Compound; Space group; System; Theory; Remark; Result; measured
Co2AlSi2; P-3m1; -; BEEF-vdW; -; ΔH_f -0.47 eV per atom; -
SnSe; P41212; -; r²SCAN; -; "crystal density 5.92 g/cc; decomposition energy (negative if stable) 17 meV atom⁻¹; cohesion energy 3.33 eV per atom"; SnSe (Pnma): density 6.179 g/cm³ (273 K), cohesive energy 619 kJ/mol (heats of formation)
Ta2CCl2; P-3m1; -; r2SCAN+rVV10; -; "crystal density 8.76 g/cc; cohesion energy 6.54 eV per atom; DOS(E_F) 0.30 per eV per atom"; -
β-SiC; -; uniaxial ε_[001] = -3%, ε_⊥ = 0; PBEsol; doubtful: the result may have an error that comes from the set-up or the analysis; conduction-band effective mass 0.29 m₀; unstrained SiC (zincblende, F-43m): electron mass 0.31 m_e
RbScSe2; R-3m; -; r2SCAN+rVV10; -; "crystal density 4.42 g/cc; cohesion energy 4.48 eV per atom"; -
AlI2Br; C2/m; -; r2SCAN+D4; -; average volume per atom 41.5 Å³/atom; -
CdZnSe2; P-4m2; -; PET-MAD-S 1.6 (machine-learned potential); -; average volume per atom 25.6 Å³/atom; -
InAlP2; P3m1; in the unit cell of GaAlP2; PBE0@PBE; -; calculated smallest direct gap 3.431 eV; Al0.5In0.5P (alloy, F-43m): smallest direct gap 2.61 eV (film, 6e+17 carriers per cm³, p-type cladding layer in laser structure, photoreflectance)
Li6O2Te; Fd-3m; -; r²SCAN; -; "crystal density 2.83 g/cc; decomposition energy (negative if stable) 37 meV atom⁻¹; cohesion energy 3.62 eV per atom"; -
NaZn4AsTe3; P63mc; -; r²SCAN; without LO-TO splitting; highest phonon wavenumber at q = 0 (without LO–TO splitting) 262 1/cm; -
wolframite-type ScTaO4; -; -; r²SCAN; -; total magnetic moment per atom 0.00 μ_B/atom; -
CsCdAs; Cmcm; -; HSE06; -; calculated E_gap 0.81 eV; -
ScInN2; P4/nmm; -; PBEsol; -; incompressibility 195 GPa; -
CuI with 25% CuBr, doped with 10^15.1 cm⁻³ S, grown at 200 °C with anion share 0.68; -; -; VASP (PBEsol with hybrid band edges); -; "log₁₀ of the free-hole density n_h in cm⁻³ 18.17; acceptor transition level relative to the VBM 0.396 eV; log10(compensating charge concentration [cm^-3]) 17.1; log10 concentration at the solubility limit (at./cm³) 17.11; chemical-potential supersaturation -0.115 eV"; -
Nb3As2Se5; I4mm; -; r²SCAN; -; "crystal density 7.12 g/cc; decomposition energy (negative if stable) 62 meV atom⁻¹; cohesion energy 4.55 eV per atom"; -
PaIrGa2; Cmcm; -; PBEsol; -; ΔH_f -0.64 eV per atom; -